Calculated properties

When electrons in hexagonal ZrO (space group P-62m) is calculated with HSE06 + SOC, the thermopower S with 1e+18 carriers/cm³ at 300 K is -12 μV/K, the thermopower S with 1e+19 carriers/cm³ at 300 K is -25 μV/K and the thermopower S with 1e+20 carriers/cm³ at 300 K is -25 μV/K. We ran r2SCAN+U on SrY3Fe4O12 (space group Pm, monoclinic) and found that its DOS(EF) is 0.14 per eV per atom. We ran r2SCAN+rVV10 on wurtzite InAs (space group P63mc) and found that its occupied As 4p band center relative to the valence band maximum is -2.61 eV. When wurtzite-derived Zn2PN3 (+2.4% [100] uniaxial strain, lateral dimensions fixed) is calculated with DD-r2SCANH, the computed direct band gap is 5.320 eV.